Simulation summary

[rSCAN] C2H10N2OTe3W in P21/c: directionally averaged hole effective mass (harmonic mean) = 1.184 m₀
[SCAN+rVV10] Sr6TeS4Se in C2/m, under 1 GPa: directionally averaged hole effective mass (harmonic mean) = 0.532 m₀
[r2SCAN+D3(BJ)] ordered LaSe0.25S0.75At in Cm: directionally averaged hole effective mass (harmonic mean) = 0.739 m₀, highest Γ-point phonon frequency of the simulation cell = 270.8 1/cm, ΔE_mix vs. R-3m LaSAt and R-3m LaSeAt = 5.002 meV atom⁻¹
[r2SCAN] Hf3S5Se in Cm: directionally averaged hole effective mass (harmonic mean) = 0.474 m₀
[rVV10] PbCdSn2S4 in Pm, two-dimensional crystal, 1-layer-thick film (remark: doubtful): directionally averaged hole effective mass (harmonic mean) = 0.489 m₀
[r2SCAN] Cs2HI in P4/mbm, (001) plane strained biaxially by +1%, remaining dimensions unchanged (remark: doubtful): directionally averaged hole effective mass (harmonic mean) = 3.313 m₀
[r2SCAN] Zn3Se2Te in I-4m2, +1% axial strain in the [100] direction: directionally averaged hole effective mass (harmonic mean) = 0.269 m₀, median of the optical transition energies = 5.463 eV, strain energy Es = 0.597 meV atom⁻¹, uniaxial tensile stress (negative in compression) = 0.732 GPa
[SCAN+rVV10] Pb2ScTaO6 in Pmm2 (remark: doubtful): directionally averaged hole effective mass (harmonic mean) = 0.546 m₀
[MGGAC] TiSn2S4Se2 in Cm: directionally averaged hole effective mass (harmonic mean) = 0.474 m₀
[HLE16] CuCdGaS3 in Cm (remark: doubtful): directionally averaged hole effective mass (harmonic mean) = 1.176 m₀
[PBEsol] Si2C3 in C2/m, [100] axis strained by +2%, remaining dimensions unchanged: directionally averaged hole effective mass (harmonic mean) = 0.424 m₀, strain energy Es = 5.185 meV atom⁻¹, uniaxial tensile stress (negative in compression) = 8.300 GPa
[PBEsol] Ti4NiPt3Ge4 in P-43m: directionally averaged hole effective mass (harmonic mean) = 0.699 m₀, Voigt–Reuss–Hill shear modulus = 69.87 GPa, polycrystalline Young's modulus (Hill) = 183.6 GPa, highest Γ-point phonon frequency of the simulation cell = 299.0 1/cm, ΔE_mix vs. F-43m TiPtGe and F-43m TiNiGe = 13.58 meV atom⁻¹, Poisson's ratio (Hill) = 0.314
[LDA] O1-NiO2 (remark: doubtful: it relaxed to a cell whose proportions differ from the given one's by over 8%): directionally averaged hole effective mass (harmonic mean) = 3.154 m₀
[optPBE-vdW] BiSb3S4Se2 in Cm: directionally averaged hole effective mass (harmonic mean) = 0.643 m₀
[HLE17] Cs2Au2Se3S in Amm2 (remark: doubtful): directionally averaged hole effective mass (harmonic mean) = 1.530 m₀
[r2SCAN+D4] PoAlGaTe4 in I-4: directionally averaged hole effective mass (harmonic mean) = 0.995 m₀
[HLE17] MgCdSi2P4 in I-4: directionally averaged hole effective mass (harmonic mean) = 0.426 m₀
[TASK] Cs3RbTl2Cl10 in Pmm2 (remark: doubtful): directionally averaged hole effective mass (harmonic mean) = 2.651 m₀
[vdW-DF-C09] BiSeCl in Pnma: directionally averaged hole effective mass (harmonic mean) = 0.870 m₀
[PBEsol] Cs3La3Te5S in Cm: directionally averaged hole effective mass (harmonic mean) = 0.527 m₀, ΔE_mix vs. R-3m CsLaS2 and R-3m CsLaTe2 = 11.04 meV atom⁻¹
[r2SCAN+D3(BJ)] ordered Al0.75In0.25SF in P3m1: directionally averaged hole effective mass (harmonic mean) = 2.153 m₀, Voigt–Reuss–Hill shear modulus = 17.07 GPa, polycrystalline Young's modulus (Hill) = 44.37 GPa, C11 = 93.82 GPa, C12 = 38.03 GPa
[PBEsol] Mg4Cd3O7 in I4/mmm: directionally averaged hole effective mass (harmonic mean) = 0.703 m₀, Voigt–Reuss–Hill shear modulus = 70.12 GPa, polycrystalline Young's modulus (Hill) = 181.8 GPa, C11 = 260.5 GPa, C12 = 96.65 GPa
[r2SCAN] Cd2Be3S3Se2 in Imm2 (remark: doubtful): directionally averaged hole effective mass (harmonic mean) = 0.471 m₀
[r2SCAN+D3(BJ)-ATM] Al5GaN5As in P1, (001) biaxial strain, ε = +1.2%: directionally averaged hole effective mass (harmonic mean) = 0.746 m₀, strain energy Es = 3.231 meV atom⁻¹, average in-plane stress (σxx + σyy)/2 (tensile > 0) = 3.534 GPa